* ScNi2In2 in P-3m1: r2SCAN bare Drude plasma energy 4.43 eV, minimum unscreened plasma energy over polarizations 3.81 eV, first (lowest) plasmon energy 12.95 eV, solar absorptance of an opaque sample 49 %, daylight transmittance of a 10 nm film 28 %, width of the hyperbolic region 0.00 eV
* chalcopyrite AgGaSe₂: r²SCAN+rVV10 selenium 4p band centre (filled states only, valence band top at zero) -3.01 eV